First-principles data

Cr3SnP in P-42_1m, tetragonal / PET-OMat-S (machine-learned potential) / volume of the unit cell (10 atoms): 156.0 Å³ / volume per atom: 15.60 Å³
Cd2SeTe in P3m1, trigonal / LDA / volume of the unit cell: 122.0 Å³ / number of formula units Z: 1 / volume per atom: 30.50 Å³